Formula	Space group	Theory	Result
WZr2Mo2C5	R3m	PET-OMAD-S (machine-learned potential)	cell volume (hexagonal axes, Z = 3) 332.4 Å³
vacancy-ordered double perovskite Cs2HfI6	-	HSE	cell volume 1696 Å³; number of atoms in the cell 36
SrBi2O6	P-31m	MS2	cell volume (9 atoms) 144.5 Å³
ordered Cs1.5Rb0.5PdC2	Cm	GGA-PBEsol	cell volume (20 atoms) 555.3 Å³